Simulation summary

## amorphous Si62B16H22 (1.981 g/cc)
r2SCAN+rVV10 results
remark: a learned potential made the glass; this method failed its lab check; its conductivities tend to be low
Allen-Feldman thermal conductivity (600 K): 0.602 W/(m K)

## amorphous Ta52Ge48 oxide
r2SCAN+rVV10 results
remark: a learned potential made the glass; this method failed its lab check; its conductivities tend to be low
Allen-Feldman thermal conductivity (100 K): 0.331 W/(m K)
Allen-Feldman thermal conductivity (150 K): 0.430 W/(m K)
Allen-Feldman thermal conductivity (200 K): 0.498 W/(m K)
Allen-Feldman thermal conductivity (250 K): 0.547 W/(m K)
Allen-Feldman thermal conductivity (400 K): 0.637 W/(m K)
Allen-Feldman thermal conductivity (500 K): 0.668 W/(m K)

## amorphous Hf91Si9 oxynitride with 22% N
r2SCAN+rVV10 results
remark: a learned potential made the glass; this method failed its lab check; its conductivities tend to be low
Allen-Feldman thermal conductivity (600 K): 0.913 W/(m K)

## amorphous Ge10Sb8Te82
r2SCAN+rVV10 results
remark: a learned potential made the glass; this method failed its lab check; its conductivities tend to be low
Allen-Feldman thermal conductivity (100 K): 0.130 W/(m K)
Allen-Feldman thermal conductivity (150 K): 0.135 W/(m K)
Allen-Feldman thermal conductivity (200 K): 0.136 W/(m K)
Allen-Feldman thermal conductivity (250 K): 0.137 W/(m K)
Allen-Feldman thermal conductivity (400 K): 0.138 W/(m K)
Allen-Feldman thermal conductivity (500 K): 0.138 W/(m K)

## amorphous Si60Al40 oxynitride with 11% N
r2SCAN+rVV10 results
remark: a learned potential made the glass; this method failed its lab check; its conductivities tend to be low
Allen-Feldman thermal conductivity (100 K): 0.471 W/(m K)
Allen-Feldman thermal conductivity (150 K): 0.688 W/(m K)
Allen-Feldman thermal conductivity (200 K): 0.845 W/(m K)
Allen-Feldman thermal conductivity (250 K): 0.959 W/(m K)
Allen-Feldman thermal conductivity (400 K): 1.16 W/(m K)
Allen-Feldman thermal conductivity (500 K): 1.23 W/(m K)

## amorphous 82.3SiO2-13.5TiO2-4.2Al2O3 (mol%)
r2SCAN+rVV10 results
remark: a learned potential made the glass; this method failed its lab check; its conductivities tend to be low
Allen-Feldman thermal conductivity (600 K): 1.10 W/(m K)

## amorphous Si58Al33B9 oxide
r2SCAN+rVV10 results
remark: a learned potential made the glass; this method failed its lab check; its conductivities tend to be low
Allen-Feldman thermal conductivity (600 K): 1.13 W/(m K)